Ir substituting for Co in ScCo in Pm-3m (1 in 16) was studied in PET-OMat-S (machine-learned potential), where its substitution energy equals -1.42 eV.